| Compound | Space group | Theory | Remark | Energy gain on self-trapping of an excess electron [eV] |
|---|---|---|---|---|
| AgTaWO6 | R3 | r2SCAN meta-GGA | no self-trapped carrier was found | 0.00 |